Y2PdPt4Al3 [P-4m2] by r2SCAN -> average atomic basin volume of yttrium from Bader analysis 15.2 Å3, average atomic basin volume of palladium from Bader analysis 20.0 Å3, average atomic basin volume of platinum from Bader analysis 27.7 Å3, average atomic basin volume of aluminum from Bader analysis 7.2 Å3
TiP2 [Pnma] by r2SCAN -> E_f -0.88 eV per atom